Simulation summary

r²SCAN predicts that the lanthanum platinum phosphide La2Pt6P3 [I41/amd] has a states at the Fermi level of 0.47 per eV per atom.

r²SCAN predicts that intermetallic Cu6ZnSn [P4/mmm] has a net moment of 0.0 μB per atom.

r²SCAN predicts that lead zirconate titanate 50/50 (Pb2ZrTiO6) [P4mm] has a density of 7.82 g/cm³, an energy above competing phases of 21 meV/atom and a cohesive energy of 5.93 eV/atom.

r²SCAN gives the sodium rhodium oxide NaRhO3 [R-3] a net moment of 0.0 μB per atom.

r2SCAN+rVV10 predicts that TlBa2SbS5 [Cmc21] has a mean Bader basin volume (Tl) of 22.7 Å³, a mean Bader basin volume (Ba) of 26.0 Å³, a mean Bader basin volume (Sb) of 21.0 Å³ and a mean Bader basin volume (S) of 29.4 Å³.

r2SCAN+rVV10 predicts that C8H10N4 [P21/c] has a distance to the next valence band of 0.00 eV.

r²SCAN gives intermetallic Y8Ag2Ga [C2/m] a magnetisation of 0.035 T and a spin polarisation at Fermi level of 12 %.

r²SCAN predicts that LiIO2F2 [Cmcm] has a hole mass (along c) of 0.80 m_e, a hole mass (along a) of 5.2 m_e and a hole mass (along b) of 14 m_e.

HSE predicts that CsBi2F7 [Cmmm] (-0.75% uniaxial strain along [001]) (remark: without LO-TO splitting) has a top optical phonon of 445 cm⁻¹.

r²SCAN gives Cu2MgSiSeS3 [Cm] a bulk over shear modulus of 2.52, a longitudinal sound speed of 5.57 km/s, a transverse sound speed of 2.84 km/s, a mean sound speed of 3.18 km/s, a Debye temperature of 353 K and a minimum lattice thermal conductivity of 0.87 W/(m K).

r2SCAN+rVV10 predicts that the copper mercury gallium selenide CuHg2GaSe4 [I-4] has a bulk modulus of 62 GPa.

r2SCAN + SOC predicts that C6H16F2N4O2 [P1] has a valence spin splitting of 1 meV and a conduction spin splitting of 0.00 meV.